Simulation summary

According to DFT-r2SCAN, monoclinic ClO₄Sb₃ (P2/c) has a constant-volume specific heat (Cv, 298 K) of 0.359 J/g·K.
According to DFT-r2SCAN, CsReO4 (Pnma) has a constant-volume specific heat (Cv, 298 K) of 0.300 J/g·K.
At the DFT-r2SCAN level, triclinic sodium calcium pyrophosphate (Na₂CaP₂O₇) (P1̄) shows a constant-volume specific heat (Cv, 298 K) of 0.797 J/g·K.
According to DFT-r2SCAN, hexagonal F₆Hg₄O (P6₃mc) has a constant-volume specific heat (Cv, 298 K) of 0.268 J/g·K.
According to DFT-r2SCAN, Er2Be2GeO7 (P-421m) has a constant-volume specific heat (Cv, 298 K) of 0.377 J/g·K.
According to DFT-r2SCAN, Y3AlO6 (Cmc21) has a constant-volume specific heat (Cv, 298 K) of 0.486 J/g·K.
At the DFT-r2SCAN level, rhombohedral AsCdGaS (R3m) shows a constant-volume specific heat (Cv, 298 K) of 0.320 J/g·K.
At the r2SCAN+rVV10 level, cubic MgSc₂Te₄ (Fd3̄m) shows a constant-volume specific heat (Cv, 298 K) of 0.267 J/g·K.
According to r2SCAN+rVV10, orthorhombic ordered Ga₀.₂Al₀.₈Sb (Imm2) has a constant-volume specific heat (Cv, 298 K) of 0.291 J/g·K.
At the r2SCAN+U level, orthorhombic AgF₃Ni (Cmcm) shows a constant-volume specific heat (Cv, 298 K) of 0.493 J/g·K.
At the r2SCAN+rVV10 level, orthorhombic cesium tetrabromothallate(III) (CsTlBr₄) (P2₁2₁2₁) shows a constant-volume specific heat (Cv, 298 K) of 0.223 J/g·K.
At the DFT-r2SCAN level, NaCaAsO4 (Pnma) shows a constant-volume specific heat (Cv, 298 K) of 0.659 J/g·K.